Calculated properties

At the Eliashberg theory (on r2SCAN's linear response, with PBEsol's spin-orbit correction) level, Bi2Y2O [C2/m] shows a Sommerfeld constant from r2SCAN with any spin-orbit coupling correction included of 3.40 mJ/(mol K²), a r2SCAN superconducting critical temperature from the anisotropic Eliashberg equations with any spin–orbit coupling (SOC) correction applied of 0.0 K, a total EPC strength of 0.31, a Tc (iso. Eliashberg, r2SCAN, incl. any SOC correction) of 0.0 K, an electron–phonon coupling constant times mean square phonon energy (r2SCAN, including any spin–orbit correction) of 78 meV² and a r2SCAN logarithmically averaged phonon energy ħω_log, with the spin-orbit coupling correction if any of 9.9 meV.

According to Eliashberg theory (on r2SCAN's linear response, with PBEsol's spin-orbit correction), Ta3B2 [P4/mbm] has a Sommerfeld constant from r2SCAN with any spin-orbit coupling correction included of 3.67 mJ/(mol K²), a r2SCAN superconducting critical temperature from the anisotropic Eliashberg equations with any spin–orbit coupling (SOC) correction applied of 0.0 K, a r2SCAN e-ph coupling parameter λ (incl. SOC correction, if any) of 0.20, a Tc (iso. Eliashberg, r2SCAN, incl. any SOC correction) of 0.0 K, a λ⟨ω²⟩ of 282 meV² and a r2SCAN logarithmically averaged phonon energy ħω_log, with the spin-orbit coupling correction if any of 26.7 meV.

According to r2SCAN with the coupling to phonons, rock-salt ScSe [Fm-3m] (spin-orbit: if heavy) has a Sommerfeld constant from r2SCAN with any spin-orbit coupling correction included of 6.94 mJ/(mol K²).

According to r2SCAN with the coupling to phonons, Nb2Ti2C3 [R-3m] (spin-orbit: if heavy) has a Sommerfeld constant from r2SCAN with any spin-orbit coupling correction included of 4.50 mJ/(mol K²).